Calculated properties

GFN1-xTB (tight binding) predicts that Ga₄P₃Sb [P4̄3m, No. 215] has a volume of the unit cell of 191.3 Å³ and a number of atoms in the cell of 8.
DFT (PBE) gives RuPb2TaO6 [Fm-3m] a volume of the unit cell of 525.1 Å³ and a number of atoms in the cell of 40.
r2SCAN meta-GGA gives AgAlO2 [P63/mmc] a volume of the unit cell of 87.87 Å³ and a number of atoms in the cell of 8.
r2SCAN+rVV10 predicts that KNbB₂O₆ [Cm, No. 8] has a volume of the unit cell of 272.8 Å³ and a number of formula units Z of 2.